Simulation summary

Within AFQMC on cohesion (with the RPA's size correction), orthorhombic AlSiCN [Pca21] is found to have an AFQMC cohesive energy of 6.113 eV atom⁻¹ and a correlation fraction of the cohesive energy (E_coh^corr/E_coh) of 33 %.
orthorhombic KRbS [Pnma] was studied in AFQMC on cohesion (with the RPA's size correction), where its AFQMC cohesive energy equals 2.79 eV atom⁻¹ and its correlation fraction of the cohesive energy (E_coh^corr/E_coh) equals 37 %.